First-principles data

Pd3Si2 in R-3m, no. 166, (0001) in-plane biaxial strain of +2.4% by HSE06 (remark: doubtful) -> energy relative to the unstrained cell 11.18 meV/atom
L12-ordered Fe3Pt, uniaxial strain ε = +3% along [110] by r2SCAN (remark: doubtful) -> energy relative to the unstrained cell -17.17 meV/atom
HfAu5Zn4 in P4/mmm, no. 123, (001) in-plane biaxial strain of +2% by MACE-MPA-0 (machine-learned potential) -> energy relative to the unstrained cell 2.952 meV/atom, mean in-plane stress, positive in tension 1.438 GPa
Ag2CuAl4 in R3m, no. 160, -3% biaxial (0001) strain at constant perpendicular cell length by MACE-MPA-0 (machine-learned potential) -> energy relative to the unstrained cell 19.28 meV/atom, mean in-plane stress, positive in tension -7.301 GPa
ScAgSe2 in P-3m1, no. 164, (10-10) in-plane biaxial strain of +0.75% by PET-OMat-S (machine-learned potential) -> energy relative to the unstrained cell 0.660 meV/atom, mean in-plane stress, positive in tension 0.618 GPa
Ba3Sr5Ti8O24 in P4/mmm, -1.5% biaxial strain in the (110) plane by PBEsol -> energy relative to the unstrained cell 7.006 meV/atom, mean in-plane stress, positive in tension -6.048 GPa
wurtzite AlAs in P63mc, +2% uniaxial strain along [0001], other dimensions held by GFN1-xTB (tight binding) -> energy relative to the unstrained cell 3.492 meV/atom, uniaxial stress, positive in tension 2.533 GPa
Ga3In4As4Sb3 in R3m, no. 160, (0001) in-plane biaxial strain of +1% by MACE-MPA-0 (machine-learned potential) -> energy relative to the unstrained cell 1.847 meV/atom, mean in-plane stress, positive in tension 0.982 GPa
IrGe4 in P3121, +2% uniaxial strain along [11-20] by SevenNet-l3i5 (machine-learned potential) -> energy relative to the unstrained cell 1.299 meV/atom, uniaxial stress, positive in tension 1.151 GPa
RhNi7 in Fm-3m, no. 225, -2.4% biaxial (001) strain at constant perpendicular cell length by PET-OMat-S (machine-learned potential) -> energy relative to the unstrained cell 19.51 meV/atom, mean in-plane stress, positive in tension -12.39 GPa
MgLaPtIn3 in Pmma, no. 51, (001) in-plane biaxial strain of -4.5% by MACE-MPA-0 (machine-learned potential) -> energy relative to the unstrained cell 36.65 meV/atom, mean in-plane stress, positive in tension -5.777 GPa
SrO (strontium oxide) in P6_3/mmc, no. 194, (11-20) in-plane biaxial strain of +1% by PET-OMat-S+D3(BJ) (machine-learned potential) -> energy relative to the unstrained cell 2.120 meV/atom, mean in-plane stress, positive in tension 1.945 GPa